Within r2SCAN, orthorhombic YFeO3 is found to have a K0 of 193 GPa.

Within r2SCAN, intermetallic CaAu4Ga4 [P4_2/nmc] is found to have a partial DOS of Ca 3d states at EF per eV and Ca atom of 0.37, a partial DOS of Au 5d states at EF per eV and Au atom of 0.086, a partial DOS of Ga 4s states at EF per eV and Ga atom of 0.089 and a partial DOS of Ga 4p states at EF per eV and Ga atom of 0.41.

Within r2SCAN, the calcium hafnium zirconium nitride Ca3Hf2ZrN6 [C2/m] is found to have an rms vibrational amplitude of Ca in the a direction at 298 K of 0.065 Å, a b-axis RMS displacement of Ca at 298 K of 0.065 Å, a root-mean-square displacement of calcium along the c axis at 298 K of 0.064 Å, an rms vibrational amplitude of Hf in the a direction at 298 K of 0.057 Å, a b-axis RMS displacement of Hf at 298 K of 0.057 Å and a root-mean-square displacement of hafnium along the c axis at 298 K of 0.057 Å.

Mg2TiSiN4 [Pmn2_1] (calculated at 600 K) was studied in r2SCAN, where its wavenumber below which vibrational modes carry 50% of the heat current equals 113 1/cm and its wavenumber below which vibrational modes carry 90% of the heat current equals 281 1/cm.

Within r2SCAN, BaC2O2N2 [R-3c] is found to have an energy above hull (E_hull) of 0.0 meV atom⁻¹, a cohesive energy Ec of 6.01 eV atom⁻¹ and a mass per unit volume of 3.72 g cm⁻³.

the lanthanum magnesium silicide La4Mg7Si6 [C2/m] was studied in r2SCAN, where its G-modulus equals 46.9 GPa, its Young's modulus E equals 113 GPa, its Poisson coefficient equals 0.20, its mass per unit volume equals 3.73 g cm⁻³, its bulk modulus equals 62.7 GPa and its universal anisotropy equals 0.18.

the hafnium zirconium carbide Hf4Zr2C5 [C2/m] was studied in r2SCAN, where its mass per unit volume equals 10.41 g cm⁻³, its energy relative to the most stable decomposition products equals 3 meV atom⁻¹, its cohesive energy Ec equals 7.85 eV atom⁻¹ and its N(EF) equals 0.22 per eV per atom.

The (110) surface of Ti2TaO6 [P42nm] (ending in 3 O over Ti4Ta2O6) was studied in r2SCAN+U, where its surface relaxation Δz of the outer O atoms (relative to the slab center, outward positive) equals -0.05 Å.